DFT results

BaY(BO₃)₂ [R3̄]; r2SCAN; optical reflectivity R at 450 nm 5 %; optical reflectivity R at 550 nm 3 %; optical reflectivity R at 633 nm 3 %; optical reflectivity R at 650 nm 4 %
Hf₄Ni₃Ir [Pm]; r2SCAN; optical reflectivity R at 450 nm 49 %; optical reflectivity R at 550 nm 54 %; optical reflectivity R at 633 nm 54 %; optical reflectivity R at 650 nm 54 %
Ni₂PdGa₂ [P4/mbm]; r2SCAN; optical reflectivity R at 450 nm 43 %; optical reflectivity R at 550 nm 43 %; optical reflectivity R at 633 nm 50 %; optical reflectivity R at 650 nm 52 %
CaAu9Bi2 [R-3m]; r2SCAN; optical reflectivity R at 450 nm 52 %; optical reflectivity R at 550 nm 56 %; optical reflectivity R at 633 nm 57 %; optical reflectivity R at 650 nm 58 %
Hf₃Te₂ [I4/mmm]; r2SCAN+rVV10; optical reflectivity R at 450 nm 39 %; optical reflectivity R at 550 nm 37 %; optical reflectivity R at 633 nm 36 %; optical reflectivity R at 650 nm 37 %
CaCuN [P4/mmm]; r2SCAN; optical reflectivity R at 450 nm 27 %; optical reflectivity R at 550 nm 29 %; optical reflectivity R at 633 nm 31 %; optical reflectivity R at 650 nm 31 %
Mg₂Ag₃Ga [Cmmm]; r2SCAN; optical reflectivity R at 450 nm 70 %; optical reflectivity R at 550 nm 68 %; optical reflectivity R at 633 nm 73 %; optical reflectivity R at 650 nm 75 %
Sr2Cu4GeP3 [P-4m2]; r2SCAN; optical reflectivity R at 450 nm 34 %; optical reflectivity R at 550 nm 32 %; optical reflectivity R at 633 nm 41 %; optical reflectivity R at 650 nm 42 %
Na₃Ba(O₂)₄ [I4/mmm]; r2SCAN; optical reflectivity R at 450 nm 3 %; optical reflectivity R at 550 nm 2 %; optical reflectivity R at 633 nm 13 %; optical reflectivity R at 650 nm 25 %
SnTeSe₃ [P6₃mc]; r2SCAN+rVV10; optical reflectivity R at 450 nm 60 %; optical reflectivity R at 550 nm 58 %; optical reflectivity R at 633 nm 55 %; optical reflectivity R at 650 nm 55 %
β-tricopper antimonide; r2SCAN; optical reflectivity R at 450 nm 69 %; optical reflectivity R at 550 nm 69 %; optical reflectivity R at 633 nm 67 %; optical reflectivity R at 650 nm 65 %
TaMnCo [Imma]; r2SCAN; optical reflectivity R at 450 nm 57 %; optical reflectivity R at 550 nm 60 %; optical reflectivity R at 633 nm 61 %; optical reflectivity R at 650 nm 61 %
RhAuBi4 [C2/c]; r2SCAN+rVV10; optical reflectivity R at 450 nm 56 %; optical reflectivity R at 550 nm 56 %; optical reflectivity R at 633 nm 58 %; optical reflectivity R at 650 nm 58 %
Mg₃PtZn [Pmmn]; r2SCAN; optical reflectivity R at 450 nm 69 %; optical reflectivity R at 550 nm 77 %; optical reflectivity R at 633 nm 77 %; optical reflectivity R at 650 nm 76 %
V₅Cr₄Rh [P4/mmm]; r2SCAN; optical reflectivity R at 450 nm 58 %; optical reflectivity R at 550 nm 57 %; optical reflectivity R at 633 nm 54 %; optical reflectivity R at 650 nm 54 %
ordered Hf₃In₀.₅Al₀.₅ [P4/mmm]; r2SCAN; optical reflectivity R at 450 nm 54 %; optical reflectivity R at 550 nm 59 %; optical reflectivity R at 633 nm 62 %; optical reflectivity R at 650 nm 61 %
Mg₆ZnAl [P6̄m2]; r2SCAN; optical reflectivity R at 450 nm 87 %; optical reflectivity R at 550 nm 86 %; optical reflectivity R at 633 nm 86 %; optical reflectivity R at 650 nm 86 %
MoRh [P4/mmm]; r2SCAN; optical reflectivity R at 450 nm 67 %; optical reflectivity R at 550 nm 67 %; optical reflectivity R at 633 nm 67 %; optical reflectivity R at 650 nm 67 %
Ba2Cu2In [C2/c]; r2SCAN; optical reflectivity R at 450 nm 45 %; optical reflectivity R at 550 nm 59 %; optical reflectivity R at 633 nm 65 %; optical reflectivity R at 650 nm 66 %
Ca2MgRh4As3 [P-4m2]; r2SCAN; optical reflectivity R at 450 nm 47 %; optical reflectivity R at 550 nm 57 %; optical reflectivity R at 633 nm 55 %; optical reflectivity R at 650 nm 56 %
Nb4SiC2 [Cmcm]; r2SCAN; optical reflectivity R at 450 nm 50 %; optical reflectivity R at 550 nm 57 %; optical reflectivity R at 633 nm 59 %; optical reflectivity R at 650 nm 59 %
CsPaPt₂Sb₂ [P3̄m1]; r2SCAN+rVV10; optical reflectivity R at 450 nm 35 %; optical reflectivity R at 550 nm 40 %; optical reflectivity R at 633 nm 40 %; optical reflectivity R at 650 nm 39 %
Pd₇Cu₂Ag₃ [Fmmm]; r2SCAN; optical reflectivity R at 450 nm 56 %; optical reflectivity R at 550 nm 62 %; optical reflectivity R at 633 nm 64 %; optical reflectivity R at 650 nm 65 %
Ba2PdAs2 [C2/m]; r2SCAN+rVV10; optical reflectivity R at 450 nm 37 %; optical reflectivity R at 550 nm 35 %; optical reflectivity R at 633 nm 36 %; optical reflectivity R at 650 nm 36 %
Rh₅AgZn₆ [Immm]; r2SCAN; optical reflectivity R at 450 nm 53 %; optical reflectivity R at 550 nm 55 %; optical reflectivity R at 633 nm 55 %; optical reflectivity R at 650 nm 55 %
YNiGaAl₃ [Cmcm]; r2SCAN; optical reflectivity R at 450 nm 57 %; optical reflectivity R at 550 nm 56 %; optical reflectivity R at 633 nm 58 %; optical reflectivity R at 650 nm 58 %
K₂Cu₂MgSe₄ [C2/m]; r2SCAN; optical reflectivity R at 450 nm 13 %; optical reflectivity R at 550 nm 12 %; optical reflectivity R at 633 nm 8 %; optical reflectivity R at 650 nm 6 %
HfMnRu₂ [P4/mmm]; r2SCAN; optical reflectivity R at 450 nm 51 %; optical reflectivity R at 550 nm 49 %; optical reflectivity R at 633 nm 50 %; optical reflectivity R at 650 nm 50 %
Zr₃Ni₄Ge₄ [Immm]; r2SCAN; optical reflectivity R at 450 nm 49 %; optical reflectivity R at 550 nm 50 %; optical reflectivity R at 633 nm 50 %; optical reflectivity R at 650 nm 51 %
HfTi₂AlN [Cmcm]; r2SCAN; optical reflectivity R at 450 nm 49 %; optical reflectivity R at 550 nm 50 %; optical reflectivity R at 633 nm 48 %; optical reflectivity R at 650 nm 48 %
Hf₄CuIn [P4/mmm]; r2SCAN; optical reflectivity R at 450 nm 54 %; optical reflectivity R at 550 nm 55 %; optical reflectivity R at 633 nm 53 %; optical reflectivity R at 650 nm 52 %
NbMnPt₆ [P4/mmm]; r2SCAN; optical reflectivity R at 450 nm 63 %; optical reflectivity R at 550 nm 63 %; optical reflectivity R at 633 nm 63 %; optical reflectivity R at 650 nm 62 %